First-principles data

Crystal, Space group, Theory, Result
Hf2Cu2GeSiBiSb, "I2_12_12_1, orthorhombic", DFT (PBEsol), unit cell volume (32 atoms) 583.9 Å³
La12PdAuIn4, "P-62m, hexagonal", HSE06 hybrid DFT, volume of the conventional unit cell 582.7 Å³; number of atoms in the cell 18
RbSr(CO3)F, "P-6m2, hexagonal", r2SCAN meta-GGA, volume of the conventional unit cell (7 atoms) 116.2 Å³
TiV(PO4)2, "P1, triclinic", r2SCAN+U, unit cell volume 441.0 Å³; number of atoms in the cell 36
YCoGa9, P63/mmc, DFT (PBE), unit cell volume (Z = 2) 392.7 Å³
YLa2Ga3, "P4/mmm, tetragonal", OFR2, unit-cell volume 147.1 Å³; number of formula units Z 1
Ga2AlN3, "Cm, monoclinic", PET-MAD-S 1.6 (machine-learned potential), volume of the conventional unit cell 265.3 Å³; number of atoms in the cell 24
Cr3Hf4S8, C2/m, r2SCAN meta-GGA, cell volume 532.5 Å³; number of formula units Z 2
HfSi2O6, "C2, monoclinic", DFT-LDA, unit-cell volume (18 atoms) 239.7 Å³; volume per atom 13.32 Å³
GeN, C2/m, r2SCAN meta-GGA, unit-cell volume 2190 Å³; number of atoms in the cell 160
BiVCl6, "R-3, rhombohedral", BEEF-vdW, "unit-cell volume (hexagonal axes, 24 atoms) 636.3 Å³"
Sc2InGaN4, "P3m1, trigonal", r2SCAN meta-GGA, unit cell volume 111.9 Å³; number of formula units Z 1
K2PbO2, P-1, r2SCAN+rVV10, volume of the unit cell (Z = 4) 435.8 Å³
Sr3TiNb4O15, "Pc, monoclinic", r2SCAN+rVV10, unit cell volume 610.9 Å³; number of formula units Z 2; volume per atom 13.28 Å³
cubic cesium hexabromostannate(IV), -, MACE-MPA-0 (machine-learned potential), unit cell volume (Z = 4) 1424 Å³; volume per atom 39.55 Å³
CuGe2As3, Cc, HSE06 hybrid DFT, cell volume (24 atoms) 529.7 Å³
HgZnSe2, "P3m1, trigonal", PET-MAD-S 1.6 (machine-learned potential), volume of the unit cell 104.4 Å³; number of formula units Z 1; volume per atom 26.09 Å³
Y4Cr2NbSbO14, "C2/m, monoclinic", r2SCAN+U, volume of the unit cell (Z = 2) 529.8 Å³; volume per atom 12.04 Å³
C16H13ClO3S, "P-1, triclinic", r2SCAN+rVV10, unit cell volume (68 atoms) 694.3 Å³
Ba4Ca2HfO8, I4/mmm, DFT (PBEsol), conventional cell volume (30 atoms) 557.6 Å³
CdIn2Se2Te2, "Fmm2, orthorhombic", DFT (PBE), unit cell volume (28 atoms) 944.6 Å³
PaVSiO6, "P312, trigonal", r2SCAN meta-GGA, unit cell volume 98.91 Å³; number of formula units Z 1
rock-salt scandium monosulphide, "Fm-3m, cubic", PET-OMAD-S (machine-learned potential), volume of the conventional unit cell 136.2 Å³; number of atoms in the cell 8
sodium biselenate (NaHSeO4), "P2_1/c, monoclinic", r2SCAN meta-GGA, cell volume (Z = 4) 358.2 Å³